Simulation summary

Formula, Symmetry, Theory, Result
Ba₃CoMn₂O₉, C2/m, r²SCAN, Neel temperature 177 K; mean field temperature 320 K; Curie Weiss temperature -318 K; magnon bandwidth 67 meV
CrO(PO4), Pnma, r²SCAN+U, Neel temperature 15 K; mean field temperature 27 K; Curie Weiss temperature -16 K; magnon bandwidth 14 meV; fastest magnon speed 5.2 km/s; slowest magnon speed 3.0 km/s
FeSc₃, Cmcm, r²SCAN, Neel temperature 608 K; mean field temperature 790 K; slowest magnon speed 45 km/s
F₉Ni₂PbTl₃, P3̄m1, r²SCAN+U, Neel temperature 57 K; mean field temperature 101 K; Curie Weiss temperature -101 K; magnon bandwidth 26 meV; fastest magnon speed 9.6 km/s; slowest magnon speed 7.5 km/s